Simulation summary

At the HSE level, Ta_Sn–Hᵢ in tetragonal rutile SnO₂ shows a net magnetic moment of the defect with charge +2 of 0 Bohr magnetons.

At the HSE level, B_Si–Hᵢ in 4H-SiC (P6₃mc, No. 186) shows a net magnetic moment of the defect with charge 0 of 0 Bohr magnetons and a net magnetic moment of the defect with charge -1 of 1 Bohr magnetons.

According to HSE, Si_Zr–Oᵢ in monoclinic ZrO₂ (P2₁/c, No. 14) has a net magnetic moment of the defect with charge +1 of 1 Bohr magnetons, a net magnetic moment of the defect with charge 0 of 0 Bohr magnetons and a net magnetic moment of the defect with charge -2 of 0 Bohr magnetons.

According to HSE, In_Zn–Vac_Zn in zinc blende ZnSe (F-43m, No. 216) (remark: the host may rearrange around In_Zn–v_Zn(+1)) has a net magnetic moment of the defect with charge +1 of 0 Bohr magnetons.